Calculated properties

crystal  theory  remark  valence offset (film less substrate) [eV]  conduction offset (film less substrate) [eV]
monoclinic zirconia (110) on top of orthorhombic calcium metaborate (101)  r2SCAN+rVV10 with HSE06 band edges  -  0.99  -1.03
cubic gallium arsenide (110) on top of palmierite-type barium orthovanadate (01-12)  r2SCAN+rVV10 with HSE06 band edges  -  3.73  -0.302
trigonal hafnium disulfide (0001) on top of monoclinic LSO (20-1)  r2SCAN+rVV10 with HSE06 band edges  -  1.48  -3.19
P-6m2 InSe(0001) on R3c BaB2O4(11-20)  r2SCAN+rVV10 with HSE06 band edges  -  1.34  -4.29
I41/amd NbBO4(100) on P63/mmc CuScO2(10-10)  r2SCAN+rVV10 with HSE06 band edges  -  -1.40  -0.75
tetragonal AlInP2 (100) [zincblende (110)] on top of tetragonal AlGaAs2 (100) [zincblende (110)]  r2SCAN+rVV10  not checked against measurements  -0.36  0.07
monoclinic lutetium tantalate (010) on top of trigonal SrZn2As2 (0001)  r2SCAN+rVV10 with HSE06 band edges  -  -4.34  0.28
orthorhombic dicalcium silicide (001) on top of monoclinic AsS2 (100)  r2SCAN+rVV10 with HSE06 band edges  -  1.14  -0.24